Crystal & Space group & Case & Method & Electronic heat capacity coefficient [mJ/(mol K²)] \\
\hline
ZrV₂S₄Se₂ & P3̄m1 & -0.75% biaxial strain in the (0001) plane & PBEsol+DMFT & 48.348 \\
BaAg2VSe3S & P1 & - & PBEsol+DMFT & 41.216 \\
CrC & Cmcm & - & PBEsol+DMFT & 3.204 \\
intermetallic Co₃Pd₂Ni₃ & P3m1 & - & PBEsol+DMFT & 184.56 \\
molybdenum tungsten germanide Mo₃W₃Ge₂ & R3̄ & 2 + 2 superlattice & PBEsol+DMFT & 7.936 \\
intermetallic Hf₂V₃Os & R3̄m & - & PBEsol+DMFT & 12.894 \\
HRhTe₂ & Pmn2₁ & - & PBEsol+DMFT & 3.108 \\
nickel tin antimonide Ni₆SnSb & P3̄m1 & 2 + 2 superlattice & PBEsol+DMFT & 15.488 \\
intermetallic AgCo₇ & P4/mmm & - & PBEsol+DMFT & 142.16 \\
HfZrFe7 & C2/m & 2 + 2 superlattice & PBEsol+DMFT & 132.84 \\
RhNi7 & Fm-3m & - & PBEsol+DMFT & 124.32 \\
intermetallic Ta₂WMo₂ & I4mm & - & PBEsol+DMFT & 6.725 \\